Calculated properties

Sc10MnRu [P-1] by DFT-PBEsol => cell volume 253.1 Å³, number of atoms in the cell 12
rhombohedral Ba1 O3 Ti1 [R3̄] by DFT-PBEsol => cell volume (hexagonal axes) 421.2 Å³, number of atoms in the cell 30
hexagonal Al3 Ni2 Th1 [P6/mmm] by DFT-r2SCAN => cell volume (6 atoms) 98.22 Å³
rhombohedral C1 Y5 [R3̄m] by DFT-r2SCAN => cell volume (hexagonal axes) 513.2 Å³, number of formula units Z 3